| Crystal | Symmetry | Method | Result |
|---|---|---|---|
| TiSnS4 | Imma | MACE-MPA-0 (machine-learned potential) | unit cell volume 532.3 Å³; number of formula units Z 4 |
| CaGaAsO | P63mc | SevenNet-0 (machine-learned potential) | unit-cell volume (8 atoms) 157.8 Å³ |
| Ta2Si | I4/mcm | LDA | conventional cell volume 186.2 Å³; number of formula units Z 4 |
| Sr4Ag6AlGa | Fmm2 | GGA-PBEsol | unit cell volume 1213 Å³; number of atoms in the cell 48 |
| Zr2GeSiO8 | Pm | rigid-ion Morse (force field) | conventional cell volume 129.9 Å³; number of formula units Z 1; volume per atom 10.82 Å³ |
| ternary skutterudite Ge3Ir2Se3 | R-3 | r²SCAN | conventional cell volume (hexagonal axes) 1915 Å³; number of formula units Z 12 |
| PtNiGeSi | Pmn21 | GGA-PBEsol | unit-cell volume 112.7 Å³; number of atoms in the cell 8 |
| Cs6SBr4 | R-3c | r²SCAN+rVV10 | volume of the conventional unit cell (hexagonal axes, 66 atoms) 2944 Å³ |
| BiSeBr | P21/m | LDA | unit cell volume (Z = 2) 177.4 Å³ |
| TaRu | P4/nmm | PET-MAD-S 1.6 (machine-learned potential) | unit cell volume 63.51 Å³; number of atoms in the cell 4 |
| PtCoCu2Al6 | P3m1 | r²SCAN | volume of the conventional unit cell 146.3 Å³; number of atoms in the cell 10 |
| Fe3GeS4O | P-6m2 | GGA-PBE | unit-cell volume 153.4 Å³; number of formula units Z 1 |